{"compound": "Cs4KCuO2Te", "space_group": "P4/mmm", "method": "r2SCAN meta-GGA", "cell volume (Z = 1) [Å³]": 324.2}
{"compound": "PdPbF6", "space_group": "R-3m", "method": "r2SCAN meta-GGA", "cell volume (hexagonal axes) [Å³]": 321.2, "number of formula units Z": 3, "volume per atom [Å³]": 13.38}
{"compound": "PbHg2SeTe2", "space_group": "Imm2", "method": "r2SCAN meta-GGA", "cell volume [Å³]": 445.4, "number of formula units Z": 2}
{"compound": "Au5Pb", "space_group": "P6/mmm", "method": "DFT (PBEsol)", "cell volume [Å³]": 122.3, "number of atoms in the cell": 6}
{"compound": "aluminum ruthenium nickel carbide (AlRuNi2C)", "space_group": "P4/mmm", "method": "HSE06 hybrid DFT", "cell volume [Å³]": 55.38, "number of formula units Z": 1}
{"compound": "Nb2Se3", "space_group": "P21/m", "method": "PET-OMat-S (machine-learned potential)", "cell volume [Å³]": 208.5, "number of formula units Z": 2}
{"compound": "sodium aluminum boride (NaAlB14)", "space_group": "Imma", "method": "r2SCAN meta-GGA", "cell volume (Z = 4) [Å³]": 499.2, "volume per atom [Å³]": 7.800}
{"compound": "zirconium gallium carbide (Zr2GaC)", "space_group": "R-3m", "method": "DFT (PBEsol)", "cell volume (hexagonal axes) [Å³]": 197.5, "number of atoms in the cell": 12}
{"compound": "Mg-Co-Ga compound MgCoGa4", "space_group": "Pmma", "method": "r2SCAN meta-GGA", "cell volume (Z = 2) [Å³]": 188.9, "volume per atom [Å³]": 15.74}
{"compound": "lonsdaleite elemental silicon", "method": "DFT (PBEsol)", "cell volume [Å³]": 80.23, "number of atoms in the cell": 4}
{"compound": "indium gallium arsenide (InGa4As5)", "space_group": "R3m", "method": "DFT-LDA", "cell volume (hexagonal axes) [Å³]": 694.9, "number of formula units Z": 3}
{"compound": "C8H9NS", "space_group": "P-1", "method": "r2SCAN+D3(BJ)", "cell volume [Å³]": 378.6, "number of atoms in the cell": 38}